Compound  Symmetry  Method  Result
SrCaBi  P4/nmm, No. 129  r²SCAN+rVV10  number of 6s electrons per bismuth atom in filled states 1.8; mean energy of the filled bismuth 6s states measured from the Fermi level -11.07 eV; number of 6p electrons per bismuth atom in filled states 4.9; mean energy of the filled bismuth 6p states measured from the Fermi level -2.57 eV
Zr2N2Te  P6_3/mmc, No. 194  HSE  ΔE_f -1.58 eV per atom